Within r2SCAN+rVV10, SrCeAg₂Br₈ [P1̄, #2] is found to have an energy offset between the first and second valence bands of 0.13 eV.

SeS₂ [P1, #1] was studied in r2SCAN+rVV10, where its energy offset between the first and second valence bands equals 0.09 eV.

Within r2SCAN+rVV10, C₁₂H₂₃N₂P [Cmc2₁, #36] is found to have an energy offset between the first and second valence bands of 0.00 eV.

Ca₂InS₄ [P1̄, #2] was studied in r²SCAN, where its energy offset between the first and second valence bands equals 0.00 eV.

C20H32O6 [C2] was studied in r2SCAN+rVV10, where its energy offset between the first and second valence bands equals 0.01 eV.

Within r2SCAN+rVV10, KAcSiS4 [P21/m] is found to have an energy offset between the first and second valence bands of 0.21 eV.

Within r²SCAN, MgWO₄ [I4₁/amd, #141] is found to have an energy offset between the first and second valence bands of 0.01 eV.

KLiCu₂Cl₄ [I222, #23] was studied in r2SCAN+rVV10, where its energy offset between the first and second valence bands equals 1.03 eV.

NiGeSe3 [C2/m] was studied in r2SCAN+rVV10, where its energy offset between the first and second valence bands equals 0.23 eV.

MgNb2O4 [Pbcm] was studied in r²SCAN, where its energy offset between the first and second valence bands equals 0.49 eV.

Within r2SCAN+rVV10, NaSbBr₂Cl₄ [P4₂/m, #84] is found to have an energy offset between the first and second valence bands of 0.00 eV.

Cs₂CeIn₂As₄ [C2/m, #12] was studied in r2SCAN+rVV10, where its energy offset between the first and second valence bands equals 0.03 eV.

Within r2SCAN+rVV10, C₉H₁₀N₂S [P1̄, #2] is found to have an energy offset between the first and second valence bands of 0.00 eV.

Within r2SCAN+rVV10, K₃AgSe₂ [R3̄c, #167] is found to have an energy offset between the first and second valence bands of 0.00 eV.

SrAg2GeSe4 [Pmn21] was studied in r2SCAN+rVV10, where its energy offset between the first and second valence bands equals 0.35 eV.

RbLiTeCl6 [P312] was studied in r2SCAN+rVV10, where its energy offset between the first and second valence bands equals 0.81 eV.

chinleite-(Nd) (NaNd(SO₄)₂·H₂O) was studied in r²SCAN, where its energy offset between the first and second valence bands equals 0.00 eV.

Rb₂PbW₃O₁₂ [R3̄m, #166] was studied in r²SCAN, where its energy offset between the first and second valence bands equals 0.00 eV.

Na₃TbAc₂S₆ [C2/m, #12] was studied in r2SCAN+rVV10, where its energy offset between the first and second valence bands equals 0.03 eV.

LuSc₃(BO₃)₄ [P1̄, #2] was studied in r²SCAN, where its energy offset between the first and second valence bands equals 0.00 eV.

Tl3InO3 [P21/m] was studied in r2SCAN+rVV10, where its energy offset between the first and second valence bands equals 0.00 eV.

Within r2SCAN+rVV10, K₄ZrS₄ [P1̄, #2] is found to have an energy offset between the first and second valence bands of 0.00 eV.

Within r2SCAN+rVV10, Cs₆IBr₅ [C2/m, #12] is found to have an energy offset between the first and second valence bands of 0.00 eV.

KBaAu₃H₆ [R3, #146] was studied in r²SCAN, where its energy offset between the first and second valence bands equals 0.00 eV.

Within r²SCAN, Ca₂AgScSe₄ [P2/m, #10] is found to have an energy offset between the first and second valence bands of 0.27 eV.

Within r²SCAN, Ba4TbSbO8 [Cmmm] is found to have an energy offset between the first and second valence bands of 0.25 eV.

wurtzite GaSb [P63mc] was studied in r2SCAN+rVV10, where its energy offset between the first and second valence bands equals 0.00 eV.

Within r²SCAN, SrMgH₄ [Cmc2₁, #36] is found to have an energy offset between the first and second valence bands of 1.00 eV.

CsKCd2P2 [P-3m1] was studied in r2SCAN+rVV10, where its energy offset between the first and second valence bands equals 0.00 eV.

RbTl₂PaTe₄ [P2/m, #10] was studied in r2SCAN+rVV10, where its energy offset between the first and second valence bands equals 0.57 eV.

Within r²SCAN, YTiF₇ [P2₁/c, #14] is found to have an energy offset between the first and second valence bands of 0.00 eV.

AgSb(SO4)2 [R-3] was studied in r²SCAN, where its energy offset between the first and second valence bands equals 0.42 eV.